Calculated properties

r2SCAN predicts that AlInO3 in P63/mmc has a conventional cell volume (10 atoms) of 108.7 Å³.
PBE predicts that Be4OF6 in R3 has a cell volume (hexagonal axes) of 318.4 Å³, a number of atoms in the cell of 33 and a volume per atom of 9.650 Å³.
r2SCAN+rVV10 gives AcRhSi in P4/nmm, tetragonal a unit cell volume (6 atoms) of 146.3 Å³.
revPBE predicts that Al<sub>2</sub>BiLaO<sub>6</sub> in R32, rhombohedral has a unit cell volume (hexagonal axes, Z = 3) of 341.6 Å³.
PBEsol predicts that ScGaN2 in Fd-3m has a cell volume of 660.1 Å³ and a number of formula units Z of 16.
PET-OMAD-S (machine-learned potential) predicts that Zr2Sb in P4/nmm has a conventional cell volume (6 atoms) of 131.7 Å³.
r2SCAN gives CdIr<sub>2</sub>Zr<sub>2</sub> in Immm, orthorhombic a volume of the conventional unit cell of 188.9 Å³ and a number of formula units Z of 2.
optB88-vdW predicts that Cu2NiSb in Fm-3m has a unit cell volume (16 atoms) of 232.7 Å³ and a volume per atom of 14.55 Å³.
r2SCAN predicts that Al<sub>3</sub>GeMgS<sub>5</sub> in P-3m1, trigonal has a volume of the unit cell of 431.8 Å³, a number of formula units Z of 2 and a volume per atom of 21.59 Å³.
r2SCAN+U predicts that F<sub>6</sub>PbPu in R-3m, rhombohedral has a conventional cell volume (hexagonal axes, Z = 3) of 587.3 Å³.
r2SCAN+D3(BJ) predicts that GeSbSe in C2/m, monoclinic has a unit cell volume of 339.2 Å³, a number of formula units Z of 4 and a volume per atom of 28.27 Å³.
r2SCAN predicts that Ga<sub>4</sub>LaY in P6/mmm, hexagonal has a cell volume V of 134.0 Å³ and a number of atoms in the cell of 6.
r2SCAN+U predicts that CuAuCrO5 in Pnma has a volume of the unit cell (Z = 4) of 443.5 Å³ and a volume per atom of 13.86 Å³.
PBEsol gives Ag<sub>2</sub>Cu<sub>2</sub>Ni<sub>3</sub> in I4mm, tetragonal a conventional cell volume of 174.1 Å³ and a number of atoms in the cell of 14.
r2SCAN gives Nd<sub>3</sub>Pt<sub>7</sub>Sb<sub>4</sub> in C2/m, monoclinic a unit cell volume (Z = 2) of 585.2 Å³.
MS2 gives SSeSn<sub>3</sub>Te in P3m1, trigonal a cell volume V of 162.0 Å³, a number of atoms in the cell of 6 and a volume per atom of 27.00 Å³.
r2SCAN gives AlC<sub>2</sub>Nb<sub>4</sub>Si in P-6m2, hexagonal a unit-cell volume of 113.9 Å³ and a number of atoms in the cell of 8.
r2SCAN predicts that Sr2FeNbO6 in I4/m (remark: not the ground state) has a unit cell volume of 250.5 Å³ and a number of formula units Z of 2.
r2SCAN+D4 gives ErPdSb in F-43m, cubic a volume of the conventional unit cell (Z = 4) of 274.6 Å³.
r2SCAN+rVV10 predicts that I<sub>8</sub>P<sub>3</sub>Y<sub>8</sub> in P2/m, monoclinic has a unit cell volume (Z = 1) of 604.2 Å³.
HSE06 gives Al<sub>4</sub>AsN<sub>3</sub> in Pmm2, orthorhombic a unit-cell volume of 100.7 Å³, a number of atoms in the cell of 8 and a volume per atom of 12.59 Å³.
r2SCAN gives CoMoNi<sub>2</sub> in Cmcm, orthorhombic a unit-cell volume (Z = 4) of 185.4 Å³.
r2SCAN gives CaO<sub>6</sub>SbTa in P-31c, trigonal a unit cell volume (18 atoms) of 241.0 Å³.
SevenNet-0 (machine-learned potential) gives Co<sub>6</sub>HfSi<sub>6</sub>Ti<sub>2</sub> in Fmmm, orthorhombic a unit-cell volume (60 atoms) of 781.1 Å³.